Calculated properties

delafossite CuScO2 [R-3m] was studied in hybrid DFT (HSE06), where its volume of the conventional unit cell (hexagonal axes, 12 atoms) equals 153.4 Å³.
Within PET-OMAD-S (machine-learned potential), Pb2CSn [P3m1] is found to have a volume of the conventional unit cell of 100.0 Å³ and a number of formula units Z of 1.
Within DFT-PBEsol, Sc6In4AlGa [I4/mmm] is found to have a volume of the conventional unit cell (24 atoms) of 492.2 Å³.
Within DFT (r2SCAN), ZnTi4B6 [Cmmm] is found to have a volume of the conventional unit cell of 212.7 Å³ and a number of formula units Z of 2.
Within r2SCAN+U, V2HfF8 [C2/m] is found to have a volume of the conventional unit cell (Z = 2) of 290.2 Å³ and a volume per atom of 13.19 Å³.
Within DFT (r2SCAN), PbBiBa2S6 [P4/mmm] is found to have a volume of the conventional unit cell (10 atoms) of 282.8 Å³.
TlCl2 [I41/a] was studied in HSEsol, where its volume of the conventional unit cell equals 743.5 Å³, its number of formula units Z equals 8 and its volume per atom equals 30.98 Å³.
Within DFT (r2SCAN), layered perovskite MoSr2O4 is found to have a volume of the conventional unit cell (Z = 2) of 198.4 Å³ and a volume per atom of 14.17 Å³.
Co3B7O13Br [F222] was studied in r2SCAN+U, where its volume of the conventional unit cell equals 1764 Å³, its number of atoms in the cell equals 192 and its volume per atom equals 9.190 Å³.
B8 BeTe was studied in DFT (r2SCAN), where its volume of the conventional unit cell equals 77.76 Å³ and its number of formula units Z equals 2.
CSiO4 [P-6m2] was studied in DFT (LDA), where its volume of the conventional unit cell equals 157.1 Å³ and its number of formula units Z equals 2.
Within MACE-MPA-0+D3(BJ) (machine-learned potential), Hf2CuNaSe5 [Cmcm] is found to have a volume of the conventional unit cell of 798.2 Å³, a number of formula units Z of 4 and a volume per atom of 22.17 Å³.
Within DFT-PBE, NbTaK2O6 [P4/mmm] is found to have a volume of the conventional unit cell of 130.6 Å³ and a number of atoms in the cell of 10.
Within SevenNet-l3i5 (machine-learned potential), W2HfC3 [P-3m1] is found to have a volume of the conventional unit cell of 66.61 Å³ and a number of formula units Z of 1.
Within DFT (r2SCAN), Pt2BiTe3 [P-3m1] is found to have a volume of the conventional unit cell (12 atoms) of 312.4 Å³.
Th3P4-type Nd3Te4 was studied in B3LYP, where its volume of the conventional unit cell (Z = 4) equals 1080 Å³.
Within PET-OMat-S (machine-learned potential), Pb3Mg2Se3S2 [Imm2] is found to have a volume of the conventional unit cell (Z = 2) of 509.0 Å³ and a volume per atom of 25.45 Å³.
Within DFT (r2SCAN), Ga2In2Sr [I4/mmm] is found to have a volume of the conventional unit cell (10 atoms) of 254.9 Å³ and a volume per atom of 25.49 Å³.
cubic perovskite CaMoO3 [Pm-3m] was studied in DFT-PBE, where its volume of the conventional unit cell equals 62.34 Å³, its number of atoms in the cell equals 5 and its volume per atom equals 12.47 Å³.
Within DFT (r2SCAN), CdBeGe2N4 [I-4] is found to have a volume of the conventional unit cell of 177.8 Å³ and a number of formula units Z of 2.
ZrSe2Cl2 [C2/m] was studied in rev-vdW-DF2, where its volume of the conventional unit cell (20 atoms) equals 491.9 Å³ and its volume per atom equals 24.60 Å³.
ZnMoNb2 [P4/mmm] was studied in DFT (r2SCAN), where its volume of the conventional unit cell equals 65.60 Å³ and its number of formula units Z equals 1.
Within DFT (r2SCAN), SrRu2O6 [P-31m] is found to have a volume of the conventional unit cell of 123.8 Å³, a number of formula units Z of 1 and a volume per atom of 13.75 Å³.
Al3Cu4W [I4/mmm] was studied in DFT (LDA), where its volume of the conventional unit cell equals 202.5 Å³ and its number of atoms in the cell equals 16.
Within r2SCAN+rVV10, Tl2GeO3 [Cmc2_1] is found to have a volume of the conventional unit cell (Z = 4) of 426.5 Å³ and a volume per atom of 17.77 Å³.
Zn15SnTe16 [I-43m] was studied in r2SCAN+rVV10, where its volume of the conventional unit cell (Z = 2) equals 1860 Å³.
SnAl4Y [F-43m] was studied in DFT (r2SCAN), where its volume of the conventional unit cell (Z = 4) equals 476.4 Å³.
Mg3Tl2Cl8 [C2/m] was studied in r2SCAN+rVV10, where its volume of the conventional unit cell (Z = 2) equals 696.3 Å³.
Within r2SCAN+rVV10, BiIn2Sb [Cmmm] is found to have a volume of the conventional unit cell of 613.8 Å³, a number of atoms in the cell of 16 and a volume per atom of 38.36 Å³.
GaCa [I4/mmm] was studied in DFT (r2SCAN), where its volume of the conventional unit cell equals 384.0 Å³ and its number of atoms in the cell equals 16.
Within DFT-PBEsol, FeZr26P27 [Fm-3m] is found to have a volume of the conventional unit cell of 3845 Å³, a number of atoms in the cell of 216 and a volume per atom of 17.80 Å³.
CaLiCsF4 [P4/mmm] was studied in DFT-PBE, where its volume of the conventional unit cell equals 146.9 Å³ and its number of formula units Z equals 1.